First-principles data

r2SCAN+U gives AgFeO2 (silver ferrite) [C2/c, monoclinic] (for T = 600 K) a κph of 4.0 W m-1 K-1, an isotopically pure lattice thermal conductivity of 4.0 W m-1 K-1, a κ_lat (grain size 100 nm) of 3.7 W m-1 K-1, a lattice component of thermal diffusivity of 1.2 mm²/s, a ρc_v of 3.19 MJ/(m³ K) and a heat-capacity-weighted mean anharmonic linewidth relative to frequency (%) of 7.2.

r2SCAN gives Zr3Te [I-4, tetragonal] (for T = 600 K) (remark: metallic, and in good metals electrons carry most of the heat; the lattice part leaves out scattering by electrons, so may be too high) a κph of 1.7 W m-1 K-1, an isotopically pure lattice thermal conductivity of 1.7 W m-1 K-1, a κ_lat (grain size 100 nm) of 1.3 W m-1 K-1, a lattice component of thermal diffusivity of 0.94 mm²/s, a ρc_v of 1.78 MJ/(m³ K) and a heat-capacity-weighted mean anharmonic linewidth relative to frequency (%) of 1.7.

r2SCAN gives Li2CaHfF8 [I-4] (at 600 K) a κph of 2.2 W m-1 K-1, an isotopically pure lattice thermal conductivity of 2.2 W m-1 K-1, a κ_lat (grain size 100 nm) of 1.9 W m-1 K-1, a lattice component of thermal diffusivity of 0.63 mm²/s, a ρc_v of 3.47 MJ/(m³ K) and a heat-capacity-weighted mean anharmonic linewidth relative to frequency (%) of 6.4.

r2SCAN+rVV10 gives Y4Te2SeS4 [C2/m] (at 600 K) a κph of 1.5 W m-1 K-1, an isotopically pure lattice thermal conductivity of 1.5 W m-1 K-1, a κ_lat (grain size 100 nm) of 1.2 W m-1 K-1, a lattice component of thermal diffusivity of 0.94 mm²/s, a ρc_v of 1.54 MJ/(m³ K) and a heat-capacity-weighted mean anharmonic linewidth relative to frequency (%) of 4.2.

r2SCAN gives CaMgIn4S8 [R3m] (at 600 K) a κL,a of 1.1 W m-1 K-1, a b-direction phonon thermal conductivity kph of 1.1 W m-1 K-1 and a lattice part of the thermal conductivity along c of 1.0 W m-1 K-1.

r2SCAN predicts that Ca2WO5 [C2, monoclinic] (for T = 600 K) has a κL,a of 3.0 W m-1 K-1, a b-direction phonon thermal conductivity kph of 2.4 W m-1 K-1 and a lattice part of the thermal conductivity along c of 3.1 W m-1 K-1.

r2SCAN+rVV10 predicts that CrMo2Se2S4 [R3m] (at 300 K) has a κph of 48 W m-1 K-1, an isotopically pure lattice thermal conductivity of 56 W m-1 K-1, a κ_lat (grain size 100 nm) of 21 W m-1 K-1, a lattice component of thermal diffusivity of 25 mm²/s, a ρc_v of 1.92 MJ/(m³ K) and a heat-capacity-weighted mean anharmonic linewidth relative to frequency (%) of 0.34.

r2SCAN predicts that Ba3Mo2O9 [R-3c] (at 300 K) has a κph of 1.2 W m-1 K-1, an isotopically pure lattice thermal conductivity of 1.2 W m-1 K-1, a κ_lat (grain size 100 nm) of 1.1 W m-1 K-1, a lattice component of thermal diffusivity of 0.54 mm²/s, a ρc_v of 2.23 MJ/(m³ K) and a heat-capacity-weighted mean anharmonic linewidth relative to frequency (%) of 6.6.